compound & symmetry & method & calculated energy gap [eV] \\
\hline
Ba3FeO5 & Pnma & r2SCAN+U & 0.3 \\